DFT results

Q: What does DFT-r2SCAN give for Zn2Ge2PAs3 (space group P1, no. 1) (P1 ordering)?
A: The energy relative to the C2 order is 42.21 meV/atom.